DFT results

Formula, Symmetry, System, Theory, Remark, Result
GaAl3O6, P-1, Mg on Ga's site, HSE06, further charges may be stable, emission FWHM at 300 K for electron capture in charge state 0 0.81 eV
monoclinic YCu2ScTe4, "P2/m, monoclinic", 300 K, r2SCAN+rVV10, -, cubic-to-harmonic force ratio in percent at classical thermal displacements 22; percent 4-phonon contribution to τ⁻¹ of heat-carrying phonons 17; coherence contribution to lattice thermal conductivity in percent 10
monoclinic RbGa3Cl8, "C2/m, monoclinic", -, r2SCAN+rVV10, -, zz component of the Rb electric-field-gradient tensor in its principal axis system -4.46 ×10²¹ V/m²; η_Q(Rb) 0.70; absolute value of the nuclear quadrupole coupling constant of rubidium 14.4 MHz; max. NQR freq. (Rb) 7.76 MHz
monoclinic Sr6NiRu2O12, "C2/m, monoclinic", -, r2SCAN+U shifted to the HSE06 gap, -, refractive index along c* at a wavelength of 589 nm 2.39; real part of the refractive index for E ∥ a at 589 nm 2.69; refractive index n_b at 589 nm 2.71
tetragonal ordered InP0.5Sb0.5, "I-42d, tetragonal", "(110) facet, slab thickness = 8.8 Å", rMS-RPBEl, -, CBM depth below vacuum 3.6 eV
Mg2Pd5Pt, Pbam, -, r²SCAN, -, reflectance (λ = 450 nm) 59 %; reflectance (λ = 550 nm) 60 %; reflectance (λ = 633 nm) 59 %; reflectance (λ = 650 nm) 60 %
Sc4SiN3, P63/mmc, -, r²SCAN, -, unscreened free-carrier plasma energy ħω_p 3.32 eV; minimum unscreened plasma energy over polarizations 1.49 eV; energy of the lowest-lying plasmon 13.54 eV; negative of the ratio of the real to the imaginary part of the permittivity at 633 nm 0.17; solar energy absorption of an opaque layer 51 %; visible light transmittance of a 10 nm film 50 %
orthorhombic Na2LuMoO4(PO4), "Ibca, orthorhombic", "N dopant on an O site, Wyckoff site 16f, x = 0.04, y = 0.13, z = 0.77, optimal growth conditions for forming this defect", r2SCAN with HSE06 band edges, further charges may be stable, ΔH_f (E_F = E_VBM + E_g/2) 2.67 eV